Calculated properties

At the r2SCAN+rVV10 level, RbY₂SbS₅ [Fmmm, no. 69] shows a unit cell volume (Z = 8) of 1947 Å³.
According to PET-OMat-S (machine-learned potential), PtRu₂GaAl₂ [Cmmm, no. 65] has a cell volume V of 167.2 Å³ and a number of formula units Z of 2.
At the PET-OMat-S (machine-learned potential) level, SnC (tin monocarbide) [P3m1, no. 156] shows a volume of the unit cell of 101.2 Å³ and a number of formula units Z of 3.
According to DFT-PBEsol, Ho₄Sb₃ [I4/mmm, no. 139] has a unit cell volume (28 atoms) of 765.2 Å³.
At the DFT-HSE06 level, Hf₃Pd₂Al₃ [P-62m, no. 189] shows a volume of the conventional unit cell (Z = 1) of 146.9 Å³.
According to SevenNet-0+D3(BJ) (machine-learned potential), SrBaTi₂O₆ [Amm2, no. 38] has a unit cell volume of 251.1 Å³ and a number of formula units Z of 2.
According to r2SCAN+D3(BJ), TaMo2WSe8 [Pmm2] has a cell volume V of 250.0 Å³, a number of atoms in the cell of 12 and a volume per atom of 20.83 Å³.
According to DFT-r2SCAN, Be12GeB6 [P1] has a unit cell volume (Z = 1) of 152.4 Å³ and a volume per atom of 8.020 Å³.
According to DFT-r2SCAN, Ti₇Te [Fm-3m, no. 225] has a volume of the unit cell of 558.5 Å³ and a number of formula units Z of 4.
According to r2SCAN+rVV10, Cs₂PdSn₄ [Ccce, no. 68] has a unit cell volume (Z = 4) of 1178 Å³.
According to rev-vdW-DF2, half-Heusler LiAuSb has a volume of the conventional unit cell (12 atoms) of 269.3 Å³.
According to DFT-r2SCAN, Ce₂S₅ [P4₂/nmc, no. 137] has a volume of the conventional unit cell (Z = 2) of 288.3 Å³ and a volume per atom of 20.59 Å³.
According to r2SCAN+rVV10, BaAg2P4 [Fddd] has a cell volume of 1207 Å³ and a number of formula units Z of 8.
According to DFT-HSE06, Na₆H₂ClF₃ [Cm, no. 8] has a unit cell volume (24 atoms) of 352.5 Å³ and a volume per atom of 14.69 Å³.
At the SOGGA level, Cd₃SSe₂ [P3m1, no. 156] shows a volume of the conventional unit cell of 321.3 Å³ and a number of formula units Z of 2.
At the MACE-MPA-0 (machine-learned potential) level, GdKSe2 [R-3m] shows a volume of the unit cell (hexagonal axes, 12 atoms) of 364.8 Å³.